crystal, symmetry, system, functional, remark, result
orthorhombic Ag3PSe4, Pmn21, "bromine-for-selenium substitution (Br_Se), under growth conditions most conducive to the defect, on the 2a site at (0, 0.81, 0.07)", r2SCAN with HSE06 band edges, -, defect formation energy E^f for a mid-gap Fermi level 1.36 eV
monoclinic Rb3CaV2O8, C2/m, -, hybrid DFT (HSE06), -, calculated min. direct gap 2.30 eV
gamma-trimeric sulfur trioxide, -, (1 2 0)-oriented surface, r2SCAN+rVV10, -, γ_surf 0.12 J/m^2
rhombohedral Ga4AlSb5, R3m, "gallium vacancy (V_Ga), under growth conditions most conducive to the defect, on the 3a site at (0, 0, 0)", r2SCAN+rVV10 with HSE06 band edges, further charges may be stable, formation energy E_f of the defect with charge -2 for a Fermi level at the top of the valence band 2.53 eV; formation energy E_f of the defect with charge -3 for a Fermi level at the top of the valence band 3.24 eV